First-principles data

Within r2SCAN+rVV10, tetragonal Br₅Cu₄K (No. 82) is found to have a calculated smallest direct gap of 1.21 eV.
orthorhombic FOSb (No. 62) was studied in HSE06 hybrid DFT, where its calculated smallest direct gap equals 5.01 eV.
elpasolite Cs₂F₆LuNa was studied in HSE06 hybrid DFT, where its calculated smallest direct gap equals 8.85 eV and its mass density equals 5.15 g/cm3.
Within HSE06 hybrid DFT, trigonal As₂CdLaLi (No. 164) is found to have a calculated smallest direct gap of 1.22 eV.
Within r2SCAN+U, triclinic CsFeO₃ (No. 2) is found to have a calculated smallest direct gap of 0.79 eV.
orthorhombic CuO₃V (No. 63) was studied in r2SCAN+U, where its calculated smallest direct gap equals 0.62 eV.
tetragonal BiCuMo₂O₈ (No. 82) was studied in r2SCAN meta-GGA, where its calculated smallest direct gap equals 1.10 eV.
orthorhombic BaS₄Sn₂ (No. 40) was studied in HSE06 hybrid DFT, where its calculated smallest direct gap equals 2.54 eV.
Within HSE06+D3, Cu2ZnSiTe4 (I-42m) is found to have a calculated smallest direct gap of 1.31 eV, a mass density of 5.95 g/cm3 and an E_compound − E_competing phases of -6 meV per atom. Measurements on it find a band gap of 1.47 eV (stannite, 300 K, direct) and a density of 5.77 g/cm³ (stannite, 300 K, X-ray).
tetragonal BeCs₂O₈Ti₃ (No. 115) was studied in r2SCAN meta-GGA, where its calculated smallest direct gap equals 3.52 eV.
CaTiN2 (Pmmn) was studied in r2SCAN meta-GGA, where its calculated smallest direct gap equals 1.09 eV.
TmInF6 (P-6) was studied in HSE06 hybrid DFT (remark: 4f levels left out), where its calculated smallest direct gap equals 7.38 eV.
monoclinic HNNa₂O₄ (No. 8) was studied in HSE06 hybrid DFT, where its calculated smallest direct gap equals 4.67 eV.
Within r2SCAN+U, tetragonal FeO (No. 131) is found to have a calculated smallest direct gap of 1.42 eV.
KBaGaTe5 (I4) was studied in HSE06 hybrid DFT, where its calculated smallest direct gap equals 1.02 eV.
orthorhombic EuF₃HMg (No. 36) was studied in r2SCAN meta-GGA, where its calculated smallest direct gap equals 1.35 eV.
Within HSE06 hybrid DFT, cubic BiO₆Rb₂Ta (No. 225) is found to have a calculated smallest direct gap of 2.00 eV, a mass density of 7.91 g/cm3 and an E_compound − E_competing phases of 87 meV per atom.
hexagonal BiCsF₄ (No. 194) was studied in HSE06 hybrid DFT, where its calculated smallest direct gap equals 6.17 eV and its mass density equals 5.77 g/cm3.
K3AuO2 (Ibam) was studied in r2SCAN meta-GGA, where its calculated smallest direct gap equals 2.52 eV.
Within HSE06 hybrid DFT, monoclinic B₂Ca₂O₇Si (No. 4) is found to have a calculated smallest direct gap of 7.64 eV, a mass density of 3.31 g/cm3 and an E_compound − E_competing phases of 44 meV per atom.
orthorhombic Br₆InRbSr₂ (No. 31) was studied in HSE06 hybrid DFT, where its calculated smallest direct gap equals 4.43 eV.
rhombohedral H₇K₄P₃ (No. 146) was studied in HSE06 hybrid DFT, where its calculated smallest direct gap equals 3.89 eV.
orthorhombic Co₂K₂O₅ (No. 41) was studied in r2SCAN+U, where its calculated smallest direct gap equals 1.66 eV.
Within HSE06 hybrid DFT, orthorhombic AuCsO₅Te (No. 63) is found to have a calculated smallest direct gap of 3.60 eV.